With r²SCAN+rVV10, we obtain for Li4Y3ScTe8 in R-3m an electric field gradient V_zz at Y of -0.56 ×10²¹ V/m², a η of the EFG at Y of 0.70, an electric field gradient V_zz at Sc of -0.43 ×10²¹ V/m², a η of the EFG at Sc of 0.00, a magnitude of e²qQ/h at the Sc site of 2.30 MHz and a max. NQR freq. (Sc) of 0.494 MHz.
With r²SCAN, we obtain for YAu4In in Cmmm an electric field gradient V_zz at Y of -3.67 ×10²¹ V/m², a η of the EFG at Y of 0.06, an electric field gradient V_zz at In of 3.47 ×10²¹ V/m², a η of the EFG at In of 0.87, a magnitude of e²qQ/h at the In site of 64.8 MHz and a max. NQR freq. (In) of 10.1 MHz.
With r²SCAN, we obtain for Sm2Ti2O7 in Fd-3m an electric field gradient V_zz at Ti of 3.37 ×10²¹ V/m², a η of the EFG at Ti of 0.00, a magnitude of e²qQ/h at the Ti site of 20.1 MHz and a max. NQR freq. (Ti) of 4.31 MHz.
With r²SCAN+rVV10, we obtain for Cs5Br4F in I4 an electric field gradient V_zz at Br of -1.62 ×10²¹ V/m², a η of the EFG at Br of 0.55, a magnitude of e²qQ/h at the Br site of 12.1 MHz, a max. NQR freq. (Br) of 6.35 MHz, an electric field gradient V_zz at F of -0.033 ×10²¹ V/m² and a η of the EFG at F of 0.00.